When Cu(001) on Ni2B(101) (CuAl2 structure) is calculated with r2SCAN+rVV10, the work of separation W_sep is 3.89 J/m2, the adhesion work (no more than twice the surface energy of the metal) is 3.89 J/m2, the contact angle θ is 23 deg and the metal–substrate distance is 1.70 angstrom. When CoCl3 (space group R-3, no. 148) is calculated with G0W0+BSE, the median optical excitation energy is 7.995 eV. When V3Zn (space group Cmmm, no. 65) is calculated with DFT-r2SCAN (remark: the magnetic order is undecided), the magnetic moment per atom is 0.0 Bohr magnetons per atom. When MnTiGeO5 (space group P-1) is calculated with HSE06, on the structure from r2SCAN+U, of the electrons alone, at long wavelengths, the birefringence δ is 0.117 and the index of refraction is 2.034. We ran DFT-r2SCAN on the (0001) facet of LaRhIn (space group P-62m, no. 189) (La3Rh termination above Rh2In3) and found that its workfunction is 2.8 eV. When Hf2NbC2 (space group C2/c, no. 15) is calculated with DFT-r2SCAN, the (ρλ)_max (worst transport axis) is 22.7 ×10⁻¹⁶ Ω m². When CmFe2AsN (space group Cmcm, no. 63) is calculated with DFT-r2SCAN, the occupation number n_6d per Cm atom is 1.8, the centroid of the occupied Cm 6d PDOS (EF = 0) is -3.41 eV, the occupation number n_5f per Cm atom is 7.2, the centroid of the occupied Cm 5f PDOS (EF = 0) is -3.29 eV, the 3d-projected electron count per Fe site in the occupied bands is 6.6 and the barycentre of the filled part of the Fe 3d band referenced to the Fermi energy is -3.00 eV. We ran r2SCAN+rVV10 on Zr2TiS6 (space group C2/m, no. 12) and found that its hole effective mass along [10−1] is 0.31 mₑ, its hole effective mass along [010] is 2.6 mₑ and its m*h (25° off [101]) is 2.6 mₑ.